DFT results

Crystal & Symmetry & Case & Theory & Result \\
\hline
Cd5ZnSeS3Te2 & Cm & -1% biaxial strain in the (010) plane & r2SCAN+D4 & volume 27.4 Å³/atom \\
La6MoO12 & R-3 & - & DFT (r2SCAN) & strongest Raman line 722 cm-1; strongest Raman line percent of area 28; strongest Raman line efficiency 410 ×10⁻⁹ per cm per sr; total Raman efficiency 1500 ×10⁻⁹ per cm per sr; mean electronic permittivity 4.58 \\